Simulation summary

* As1 Mn2 P1 (space group Pmmn, #59): DFT (r2SCAN) nearest neighbours (Mn–P) 2.40 Å, nearest neighbours (Mn–As) 2.60 Å
* Ag1 Ge1 O5 Sn1 (space group C2/c, #15): DFT (r2SCAN) nearest neighbours (Ge–O) 1.74 Å, nearest neighbours (Sn–O) 2.04 Å, nearest neighbours (Ag–O) 2.12 Å
* Cu1 Zr3 (space group P4/mmm, #123): DFT (r2SCAN) nearest neighbours (Zr–Cu) 2.85 Å, nearest neighbours (Zr–Zr) 3.18 Å
* Ga1 Te4 Zr2 (space group P2/m, #10): r2SCAN+rVV10 nearest neighbours (Zr–Te) 2.91 Å, nearest neighbours (Ga–Te) 3.11 Å
* Y3ONS2 (space group C2/m): DFT (r2SCAN) nearest neighbours (Y–N) 2.15 Å, nearest neighbours (Y–O) 2.24 Å, nearest neighbours (Y–S) 2.74 Å
* Mg6 Rh5 Zn1 (space group Immm, #71): DFT (r2SCAN) nearest neighbours (Mg–Rh) 2.63 Å, nearest neighbours (Mg–Zn) 2.76 Å
* Ca5 Ga6 La1 (space group Cmmm, #65): DFT (r2SCAN) nearest neighbours (Ca–Ga) 3.13 Å, nearest neighbours (La–Ga) 3.20 Å
* Hf3NiP2 (space group Pnma): DFT (r2SCAN) nearest neighbours (Ni–P) 2.19 Å, nearest neighbours (Hf–P) 2.64 Å, nearest neighbours (Hf–Ni) 2.65 Å
* I6 K2 Mn1 Tl1 (space group P1, #1): r2SCAN+U+rVV10 nearest neighbours (Mn–I) 2.81 Å, nearest neighbours (Tl–I) 3.12 Å, nearest neighbours (K–I) 3.49 Å
* Ag6 In3 Zn1 (space group P21/m, #11): DFT (r2SCAN) nearest neighbours (Ag–Ag) 2.81 Å, nearest neighbours (Ag–Zn) 2.82 Å, nearest neighbours (Ag–In) 2.87 Å
* Ba2 In1 Pd4 Sn1 (space group P-3m1, #164): DFT (r2SCAN) nearest neighbours (Pd–In) 2.72 Å, nearest neighbours (Pd–Sn) 2.73 Å, nearest neighbours (Ba–Pd) 3.21 Å
* Ca3 Dy1 Sb3 (space group Cc, #9): r2SCAN+rVV10 nearest neighbours (Dy–Sb) 3.07 Å, nearest neighbours (Ca–Sb) 3.12 Å
* Ho2 K2 Pa1 S6 (space group C2/m, #12): r2SCAN+rVV10 nearest neighbours (Ho–S) 2.73 Å, nearest neighbours (Pa–S) 2.73 Å, nearest neighbours (K–S) 3.19 Å
* C10H9BrN4OS (space group P-1, #2): r2SCAN+rVV10 nearest neighbours (H–O) 0.99 Å, nearest neighbours (H–N) 1.03 Å, nearest neighbours (C–H) 1.08 Å, nearest neighbours (C–N) 1.30 Å, nearest neighbours (C–O) 1.34 Å, nearest neighbours (C–C) 1.37 Å
* HfNbZn6 (space group P4/mmm): DFT (r2SCAN) nearest neighbours (Nb–Zn) 2.76 Å, nearest neighbours (Zn–Zn) 2.76 Å, nearest neighbours (Hf–Zn) 2.79 Å
* Cu3 O18 Se6 Tl2 (space group P-1, #2): DFT (r2SCAN) nearest neighbours (Se–O) 1.70 Å, nearest neighbours (Cu–O) 1.91 Å, nearest neighbours (Tl–O) 2.22 Å
* Au1 C2 Sc4 Zn1 (space group P-6m2, #187): DFT (r2SCAN) nearest neighbours (Sc–C) 2.29 Å, nearest neighbours (Sc–Au) 2.92 Å, nearest neighbours (Sc–Zn) 3.02 Å
* La2Zn3 (space group Fdd2): DFT (r2SCAN) nearest neighbours (Zn–Zn) 2.61 Å, nearest neighbours (La–Zn) 3.14 Å
* In1 Pt2 U2 (space group P4/mbm, #127): DFT (r2SCAN) nearest neighbours (U–Pt) 2.86 Å, nearest neighbours (Pt–In) 3.05 Å
* Sc1 Sn4 Ti6 (space group R-3m, #166): DFT (r2SCAN) nearest neighbours (Ti–Ti) 2.80 Å, nearest neighbours (Sc–Sn) 2.84 Å, nearest neighbours (Ti–Sn) 2.88 Å
* Ag1 In3 La2 Pt2 Y1 (space group Amm2, #38): DFT (r2SCAN) nearest neighbours (Ag–In) 2.82 Å, nearest neighbours (Pt–In) 2.90 Å, nearest neighbours (Y–Pt) 3.06 Å, nearest neighbours (La–Pt) 3.10 Å
* CaBiO(PO4) (space group P-1): DFT (r2SCAN) nearest neighbours (P–O) 1.53 Å, nearest neighbours (Bi–O) 2.10 Å, nearest neighbours (Ca–O) 2.34 Å
* Ag1 Fe1 Pd2 (space group P4/mmm, #123): DFT (r2SCAN) nearest neighbours (Fe–Pd) 2.59 Å, nearest neighbours (Pd–Ag) 2.85 Å
* Br6 K1 Sr1 Ti1 (space group Cc, #9): r2SCAN+U+rVV10 nearest neighbours (Ti–Br) 2.58 Å, nearest neighbours (Sr–Br) 3.08 Å, nearest neighbours (K–Br) 3.16 Å
* B4 Fe1 Nb1 (space group P6/mmm, #191): DFT (r2SCAN) nearest neighbours (B–B) 1.77 Å, nearest neighbours (Fe–B) 2.28 Å, nearest neighbours (Nb–B) 2.43 Å
* Ba2 O8 Os1 Pa1 (space group P-1, #2): DFT (r2SCAN) nearest neighbours (Os–O) 1.81 Å, nearest neighbours (Pa–O) 1.97 Å, nearest neighbours (Ba–O) 2.62 Å
* NaZnIn(SO4)3 (space group R3c): DFT (r2SCAN) nearest neighbours (S–O) 1.46 Å, nearest neighbours (Zn–O) 2.06 Å, nearest neighbours (In–O) 2.10 Å, nearest neighbours (Na–O) 2.40 Å
* Cs5 O6 Re1 (space group C2/m, #12): DFT (r2SCAN) nearest neighbours (Re–O) 1.90 Å, nearest neighbours (Cs–O) 2.85 Å
* Er2 S6 Tl3 Y1 (space group C2/m, #12): r2SCAN+rVV10 nearest neighbours (Er–S) 2.72 Å, nearest neighbours (Y–S) 2.74 Å, nearest neighbours (Tl–S) 3.20 Å
* K1 S4 Ta1 (space group C2/c, #15): r2SCAN+rVV10 nearest neighbours (S–S) 2.08 Å, nearest neighbours (Ta–S) 2.41 Å, nearest neighbours (K–S) 3.17 Å
* barium trisulfide (space group P21212, #18): r2SCAN+rVV10 nearest neighbours (S–S) 2.09 Å, nearest neighbours (Ba–S) 3.19 Å
* La1 Pd1 Zn1 (space group P-62m, #189): DFT (r2SCAN) nearest neighbours (Pd–Zn) 2.67 Å, nearest neighbours (La–Pd) 3.03 Å